1. BeInGaF4 in Pnma, No. 62: hybrid DFT (HSE06) calculated lowest direct bandgap 3.02 eV
2. Ba3YbB8S16 in P422, No. 89, U: 5, valence: 2: r2SCAN+U, with Yb²⁺ and U = 5 eV highest filled 4f level in r2SCAN+U 0.6 eV
3. uranium(V,VI) oxide in Ama2, No. 40: r2SCAN+U mass density 8.32 g/cc, energy relative to competing phases -11 meV/atom [lab value: U3O8 (orthorhombic, Amm2): density 8.39 g/cm³ (theoretical density)]
4. OsVF8 in C2/m: r2SCAN+U mass density 4.48 g/cc
5. Tl2Te5 in C2/m: r2SCAN+rVV10 mass density 7.10 g/cc, energy relative to competing phases 14 meV/atom, cohesive energy Ec 2.61 eV/atom
6. NaAg3S2 in Fd-3m, No. 227: r2SCAN+rVV10 E_form -0.45 eV/atom
7. Sr2MnOsO6 in P4/mnc, No. 128: r2SCAN+rVV10 mass density 7.15 g/cc, cohesive energy Ec 5.69 eV/atom, density of states at the Fermi energy 0.094 per eV per atom
8. SrCd2P2 in P-3m1, No. 164: PET-OMat-S (machine-learned potential) volume 24.4 A^3/atom
9. K2CoSnO4 in I-4, No. 82: r2SCAN+U volume 16.4 A^3/atom
10. BaRu4B4 in P4_2/n, No. 86: DFT-PBE mass density 8.17 g/cc, energy relative to competing phases 48 meV/atom, cohesive energy Ec 6.23 eV/atom, density of states at the Fermi energy 0.81 per eV per atom
11. Rb2ZnS2 in Ibam, No. 72: r2SCAN+rVV10, with polar phonons by Feynman's polaron mp* (large electron polaron) 0.394 mₑ
12. LaTcSi3 in I4mm, No. 107: DFT (r2SCAN) mass density 5.71 g/cc, energy relative to competing phases 125 meV/atom, cohesive energy Ec 5.39 eV/atom, density of states at the Fermi energy 0.39 per eV per atom